formula & symmetry & system & method & remark & result \\
\hline
Nd$_{2}$ThS$_{5}$ & Pnma & - & r²SCAN shifted to the HSE06 gap & - & n$_{a}$(589 nm) 2.85; refractive index along the b axis at 589 nm 2.87; refractive index along the c axis at 589 nm 2.82 \\
Mg$_{2}$ScCr$_{3}$Se$_{8}$ & R$\bar{3}$m & - & r2SCAN & - & frequency of the highest phonon mode 318 cm-1; highest zone-center longitudinal optical phonon frequency 307 cm-1; average phonon frequency 182 cm-1; Debye temperature θ$_{D}$ from the average phonon frequency 348 K; largest phonon band gap 0 cm-1; energy of zero-point lattice vibrations 33.8 meV/atom \\
Sr$_{2}$TiO(PO$_{4}$)$_{2}$ & Cc & interstitial hydrogen ($\mathrm{H_{i}}$) & DD-RSH-CAM & further charges may be stable & transition level ε(+/0) measured from the VBM 4.01 eV \\
ordered Hg$_{0.5}$Zn$_{0.5}$Te & P$\bar{4}$m2 & mercury-on-zinc antisite defect (HgZn), at the chemical potential limit most favorable to the defect & r²SCAN+rVV10 with HSE06 band edges & - & defect formation energy of the +2 charge state for E$_{F}$ at the valence band edge 0.97 eV; defect formation energy of the +1 charge state for E$_{F}$ at the valence band edge 0.41 eV; defect formation energy of the 0 charge state for E$_{F}$ at the valence band edge 0.00 eV \\
ordered BeGeAs$_{1.5}$P$_{0.5}$ & C2 & arsenic-on-phosphorus antisite defect (AsP), at the chemical potential limit most favorable to the defect & r²SCAN with HSE06 band edges & - & defect formation energy of the 0 charge state for E$_{F}$ at the valence band edge -0.02 eV \\
CaLaLiIn & F$\bar{4}$3m & - & HSE06 & - & N(E) within ~0.4 eV of E$_{F}$ 0.474 states/eV per atom \\
Ca$_{2}$MgSi$_{2}$O$_{7}$ & P$\bar{4}$2$_{1}$m & free carriers (electrons) & HSE06 with spin–orbit coupling & - & thermopower S with 1e+18 carriers/cm³ at 900 K -543 μV/K; thermopower S with 1e+19 carriers/cm³ at 900 K -347 μV/K; thermopower S with 1e+20 carriers/cm³ at 900 K -163 μV/K \\
Ir$_{7}$Sn & Fm$\bar{3}$m & - & SG4 & - & formation enthalpy 0.00 eV per atom \\
Cd$_{2}$GeP$_{4}$ & Pnma & p-type conduction & HSE06 with spin–orbit coupling & - & thermopower S with 1e+18 carriers/cm³ at 600 K 587 μV/K; thermopower S with 1e+19 carriers/cm³ at 600 K 390 μV/K; thermopower S with 1e+20 carriers/cm³ at 600 K 203 μV/K; thermopower S with 1e+21 carriers/cm³ at 600 K 72 μV/K \\
Y$_{4}$TaN$_{5}$ & I4 & - & r2SCAN & - & bulk modulus B$_{0}$ 167 GPa \\
Au$_{2}$SnTe$_{3}$ & P$\bar{3}$m1 & - & r²SCAN+rVV10 & - & reflectance at 450 nm 70 %; reflectance at 550 nm 72 %; reflectance at 633 nm 76 %; reflectance at 650 nm 76 % \\
Ta$_{2}$NiRuSn$_{2}$ & I$\bar{4}$2d & for T = 600 K & r2SCAN & - & median phonon MFP for thermal transport 45 nm; median heat-carrier speed 2.6 km s⁻¹; median relaxation time of heat-carrying phonons 14 ps \\
HfPbSi2O8 & I-4m2 & - & PBEsol & - & formation enthalpy -2.51 eV per atom \\
Sr$_{6}$Fe(CN$_{2}$)$_{2}$N$_{3}$ & P2$_{1}$2$_{1}$2 & - & HSE06 & - & calculated energy gap 1.68 eV \\
Sr2Pt2Al & Fdd2 & - & r2SCAN & - & area-averaged γ of the equilibrium crystal shape (ECS) 0.90 J m⁻²; dominant facet family's share of the equilibrium crystal shape (ECS) area 37 %; flatness of the equilibrium crystal shape 1.07; crystal elongation from the Wulff construction 1.09; ECS sphericity 0.96; nanoparticle formation energy (size 5 nm) -0.787 eV per atom \\
Dy$_{2}$FeCo$_{2}$ & Immm & - & r2SCAN & - & atomic volume 17.7 Å³/atom \\
Li2CdSnS4 & I-42m & +3% biaxial strain in the (001) plane & PBEsol & - & wavenumber of the lowest-lying optical phonon at the Brillouin zone centre (negative if imaginary) 70.46 cm-1; direction-averaged optical dielectric constant 5.459; orientationally averaged refractive index in the long-wavelength limit 2.337; linear birefringence (e-ray index minus o-ray index) -0.113 \\
BiAlBr$_{6}$ & P$\bar{1}$ & - & r²SCAN and r²SCAN+rVV10 & - & highest polar LO phonon frequency 442 cm-1 \\
K2SrNb6Cl18 & R-3 & (01-12) surface, ending in K over 2 Cl, from the bulk band edges & r2SCAN & - & E$_{vac}$ − E$_{VBM}$ 4.81 eV \\
hexagonal Mg(0001) on cubic ScPtSb(100), fit 3 & - & - & r²SCAN+rVV10 & this method failed a lab check: work of separation & work of interfacial separation 1.60 J m⁻² \\
TaMo$_{5}$ & Cmmm & +1% (001) biaxial strain & r2SCAN & - & wavenumber of the lowest-lying optical phonon at the Brillouin zone centre (negative if imaginary) 158.6 cm-1 \\
PrHo3S6 & P21/m & Mg on Pr's site, in the growth that favours it most & r²SCAN with HSE06 band edges & - & E$_{form}$ (E$_{F}$ at midgap) 1.15 eV \\
La$_{2}$Rh$_{2}$In & Immm & - & r2SCAN & - & bulk modulus B$_{0}$ 90 GPa \\
Mg$_{2}$Y$_{3}$Sn & P$\bar{3}$m1 & (0001) biaxial strain, ε$_{∥}$ = +2.4%, ε$_{⊥}$ = 0 & MGGAC & - & N(E) within ~0.2 eV of E$_{F}$ 0.501 states/eV per atom \\